According to r2SCAN, RhIn3 in Cmcm has a bare intraband plasma frequency ħω_p of 4.53 eV, a lowest bare plasma energy over all polarisations of 3.91 eV, a lowest plasmon energy of 12.64 eV, a solar absorptance αs (opaque) of 40 %, a visible light transmittance of a 10 nm film of 18 % and a spectral width of the hyperbolic regime of 0.00 eV.
At the r2SCAN with HSE06 band edges level, Mg on Y's site in YCuS2 in Pnma (in the growth that favours it most) (remark: further charges may be stable) shows a formation energy with the Fermi level at midgap of 0.10 eV.
According to r2SCAN, the (100) Ta4Mo3 surface in C2/m, No. 12 (10.1-Å-thick slab) has a WF of 4.1 eV.
According to r2SCAN, Fe7Co in Pmmm, No. 47 has a C44 of 43.6 GPa, a C55 of 118 GPa and a C66 of 107 GPa.
At the PBEsol level, ScPtCuZn in I-4m2, No. 119 (fixed ScPtPdZn cell) (remark: without LO-TO splitting) shows a highest Γ-point phonon frequency of 259 1/cm.
According to r2SCAN, the (0001) InGeSe surface in R-3m, No. 166 has a surface formation energy of 0.0 J m-2.
At the r2SCAN+U level, Rb2KWF6 in Fm-3m, No. 225 shows a zz component of the Rb electric-field-gradient tensor in its principal axis system of 0.00 ×10²¹ V/m², a zz component of the K electric-field-gradient tensor in its principal axis system of 0.00 ×10²¹ V/m², a zz component of the W electric-field-gradient tensor in its principal axis system of 0.00 ×10²¹ V/m², a zz component of the F electric-field-gradient tensor in its principal axis system of 6.46 ×10²¹ V/m² and a quadrupole asymmetry parameter for fluorine of 0.00.
At the r2SCAN + spin-orbit coupling level, Fe2Al in I41/amd shows a spin magnetisation of 1.55 T.
At the r2SCAN+U level, Rb3MoF6 in P21/c shows an energy above the ground-state hull of 0.0 meV per atom and a density of 3.94 g/cm^3.
According to r2SCAN, YZr5Al3 in P6_3/mcm, No. 193 has an abs. cross section per particle volume (small sphere in water, 400–700 nm) of 12 μm²/μm³ and an abs. cross section per particle volume (small sphere in water, 700–1350 nm) of 5.0 μm²/μm³.
At the r2SCAN+rVV10 shifted to the HSE06 gap level, PbHgPaBr6 in P-31c shows a long-wavelength index of refraction of 1.91, an electronic dielectric constant of 3.65, a refractive index n (λ = 589 nm) of 1.97, a double refraction at long wavelengths of 0.036, a birefringence Δn at 589 nm of 0.041 and an Abbe number (νd) of 20.
At the r2SCAN+U level, Mn(SeO3)2 in P21/c (at 300 K) shows a lattice thermal conductivity κL of 12 W/m-K, a lattice thermal conductivity κ_pure of isotopically pure material of 12 W/m-K, a κph with boundary scattering for 100 nm grains of 6.6 W/m-K, a lattice component of thermal diffusivity of 5.5 mm²/s, a constant-volume heat capacity of 2.14 MJ/(m³ K) and a mode-heat-capacity-weighted average anharmonic linewidth as a percentage of frequency of 1.1.